Simulation summary

At the r2SCAN+rVV10 and r2SCAN level, Ba3BiO3Cl3 [Pnma] shows a hole Frohlich coupling of 17.9 and a mean longitudinal polar phonon of 34 meV.

According to r2SCAN+rVV10, the CdIn4Sb4S (0001) surface [R3m] (top layer Cd, then S and, on the other side, top layer Sb, then In, Sb, In, Sb, In and Sb) has a mean surface energy of 0.86 J/m² and a mean tensile surface stress averaged over directions of -0.1 N/m.

According to rVV10, HfZrSn2S8 [Cm] has a volume of 23.5 Å³/atom.

According to LDA, Ca2MgNSb [P4/mmm] has a bulk modulus of 74 GPa.

At the r²SCAN level, Sc3Cu4Ge2 [P-62m] shows a quadrupole coupling size (Ge) of 37.8 MHz and a highest NQR line (Ge) of 6.31 MHz.

At the r²SCAN level, ZnBeSe2 [P3m1] shows an isochoric specific heat at 298 K of 0.380 J/(g K).

At the HSE06 + spin-orbit coupling level, valence-band holes in Mg3SeS2 [Cc] shows a highest power factor over relaxation time (300 K) of 12 ×10¹⁰ W/(m K² s), a highest power factor over relaxation time (600 K) of 24 ×10¹⁰ W/(m K² s) and a highest power factor over relaxation time (900 K) of 30 ×10¹⁰ W/(m K² s).

According to r2SCAN+rVV10 with HSE06 band edges, an In-for-Cd substitution (In_Cd) in ordered Hg0.25Cd0.75S [P-43m] (defect formation energy minimized over growth conditions) has a formation energy with Fermi level in mid gap of -0.32 eV.

According to r²SCAN, the 121Sb Mössbauer spectrum of ScSbO4 [I41md] has an isomer shift against InSb (Sb) of 8.11 mm/s, a quadrupole coupling (Sb) of -4.83 mm/s, a field gradient Vzz (Sb) of 11.0 ×10²¹ V/m² and a field gradient's asymmetry (Sb) of 0.23.

According to r²SCAN, ZnInAlO4 [Cmcm] (at 600 K) has a frequency below which heat is carried (50%) of 66 cm-1 and a frequency below which heat is carried (90%) of 195 cm-1.

At the r²SCAN level, CaLaCu2Si2 [P-3m1] shows a reflectance (450 nm) of 34 %, a reflectance (550 nm) of 53 %, a reflectance (633 nm) of 50 % and a reflectance (650 nm) of 51 %.

At the r²SCAN level, RbSrFe4P4 [P4/mmm] shows an energy of formation of -0.62 eV/atom.

According to PBEsol+DMFT at 600 K with a fixed double counting, paramagnetic, TiMoGe [Pnma] (double counting: fixed, bands: pbesol, kelvin: 600) has a paramagnet's gap by DMFT of 0.0 eV, a mass enhancement by DMFT of 1.16, an electronic heat capacity coefficient γ by DMFT, per formula unit of 4.4 mJ/(mol K²), a lasting local moment by DMFT of 0.07 μB and an instantaneous local moment by DMFT of 1.736 μB.

According to r2SCAN+rVV10, Y2Ni4GaGe3 [P-4m2] has a shear modulus of 57 GPa and a Young's modulus of 149 GPa.

At the Meep, on r2SCAN with the gap of HSE06 level, Li4Sn3V5O16 [P1] shows a wire-grid extinction ratio at 365 nm of 0.6 dB and a wire-grid transmittance at 365 nm of 94 %.

At the r2SCAN+D3(BJ) level, Sn3Pt2Te10 [P-3m1] shows a density of 7.726 g/cm³, a mean distance to the nearest neighbour of 2.853 Å, a lattice constant a of 4.101 Å, a lattice constant c of 29.84 Å and a mean distance from the Te site to its 3 nearest neighbours of 2.856 Å.

At the MACE-MPA-0+D3(BJ) (machine-learned potential) level, Ba5SrS2Se4 [C2/m] shows a volume of 34.0 Å³/atom.

At the PBEsol+D4 level, KInO2 [R-3m] (lattice fixed to that of KLuO2) shows a lowest optical phonon at the zone centre (negative if imaginary) of 105.1 cm⁻¹, a mean electronic relative permittivity of 4.010, a long-wavelength refractive index (mean over directions) of 2.002 and a birefringence (extraordinary less ordinary index) of -0.207.

According to r2SCAN+U+rVV10, MgV8O20 [Pm] has a rms displacement along one axis at 298 K (Mg) of 0.102 Å, a rms displacement along one axis at 298 K (V) of 0.086 Å and a rms displacement along one axis at 298 K (O) of 0.112 Å.

At the r2SCAN+rVV10 level, Cu2CdGeTe2Se2 [Fmm2] shows a shear modulus of 22.9 GPa, a Young's modulus of 60.9 GPa, a Poisson ratio of 0.33, a density of 5.93 g/cm³, a hydrostatic bulk modulus of 59.5 GPa and a universal anisotropy index of 0.89.

At the r²SCAN level, MgHf2Zn2 [P4/mbm] shows an absorption of a small sphere in water (400 to 700 nm) of 19 μm²/μm³ and an absorption of a small sphere in water (700 to 1350 nm) of 4.5 μm²/μm³.

At the r²SCAN level, ordered ZnTe0.125Se0.875 [F-43m] shows an isochoric specific heat at 298 K of 0.315 J/(g K).

At the LDA level, HfRu2As2 [I4/mmm] (on the lattice of HfRu2P2) shows a density of states within about 0.2 eV of the Fermi level of 0.333 states/eV per atom.

According to r²SCAN, La3Hg13 [Amm2] has a width of the hyperbolic range of photon energy of 0.00 eV, a chroma C* of 4, a lightness L* of 80, a redness a* of 3, a yellowness b* of 2 and a least plasma energy over polarisations of 3.10 eV.